{"formula": "VF2", "sg": "I41/amd", "xc": "r2SCAN+U", "largest atomic moment [μB]": 2.28, "magnetisation [T]": 0.00, "lead of parallel spins over the best other order [meV per magnetic atom]": -21}
{"formula": "titanium trihydride", "sg": "Fm-3m", "xc": "r2SCAN", "largest atomic moment [μB]": 0.34, "magnetisation [T]": 0.27, "size of the spin polarisation at Fermi level [%]": 11, "lead of parallel spins over the best other order [meV per magnetic atom]": 6}
{"formula": "KV₃O₆", "sg": "P1", "xc": "r2SCAN+U", "remark": "the magnetic order is undecided", "largest atomic moment [μB]": 1.35, "magnetisation [T]": 0.33, "lead of parallel spins over the best other order [meV per magnetic atom]": 0.0}
{"formula": "Li10Mn2O7", "sg": "I-4m2", "xc": "r2SCAN", "largest atomic moment [μB]": 3.86, "magnetisation [T]": 0.00, "lead of parallel spins over the best other order [meV per magnetic atom]": -242}
{"formula": "Gd₃Co₇B₂", "sg": "R-3m", "xc": "r2SCAN", "largest atomic moment [μB]": 7.31, "magnetisation [T]": 1.21, "size of the spin polarisation at Fermi level [%]": 64, "lead of parallel spins over the best other order [meV per magnetic atom]": -54}
{"formula": "LiCo₂MnO₄", "sg": "P-1", "xc": "r2SCAN+U", "largest atomic moment [μB]": 3.44, "magnetisation [T]": 1.56, "lead of parallel spins over the best other order [meV per magnetic atom]": 7.3}
{"formula": "MnPdAs", "sg": "P-62m", "xc": "PBE", "largest atomic moment [μB]": 3.70, "magnetisation [T]": 0.00, "size of the spin polarisation at Fermi level [%]": 0.0, "lead of parallel spins over the best other order [meV per magnetic atom]": -6}
{"formula": "GdV₂Ru₄Si₂", "sg": "P4/nmm", "xc": "r2SCAN", "largest atomic moment [μB]": 7.06, "magnetisation [T]": 0.00, "size of the spin polarisation at Fermi level [%]": 0.0, "lead of parallel spins over the best other order [meV per magnetic atom]": -1}
{"formula": "Ag₃Cr₂F₁₂", "sg": "C2/m", "xc": "r2SCAN+U", "largest atomic moment [μB]": 2.22, "magnetisation [T]": 0.10, "lead of parallel spins over the best other order [meV per magnetic atom]": 20}
{"formula": "PrNiH₂", "sg": "Cmcm", "xc": "r2SCAN", "remark": "4f moments left out; the magnetic order is undecided", "largest atomic moment [μB]": 0.52, "magnetisation [T]": 0.00, "size of the spin polarisation at Fermi level [%]": 0.0, "lead of parallel spins over the best other order [meV per magnetic atom]": -4.4}
{"formula": "CuMnSeI", "sg": "I2₁2₁2₁", "xc": "HSE06", "largest atomic moment [μB]": 4.37, "magnetisation [T]": 0.00, "lead of parallel spins over the best other order [meV per magnetic atom]": -41}
{"formula": "RbVMoCl₆", "sg": "P3m1", "xc": "r2SCAN+U", "largest atomic moment [μB]": 2.42, "magnetisation [T]": 0.00, "lead of parallel spins over the best other order [meV per magnetic atom]": -358}